DFT results

r2SCAN+rVV10, from the elastic constants run on Be2 Mg1 S3 (space group Cmc2_1) finished: longitudinal sound velocity v_l (polycrystalline average) = 7.83 km/s, polycrystalline transverse sound velocity = 4.31 km/s, Θ_D (elastic) = 559 K
r2SCAN, from the elastic constants run on zinc-blende GaP (space group F-43m) finished: longitudinal sound velocity v_l (polycrystalline average) = 6.32 km/s, polycrystalline transverse sound velocity = 3.75 km/s, Θ_D (elastic) = 450 K; vs measured: longitudinal speed of sound 6.32 km/s (298 K), transverse speed of sound 3.75 km/s, Debye temperature 450 K (zincblende)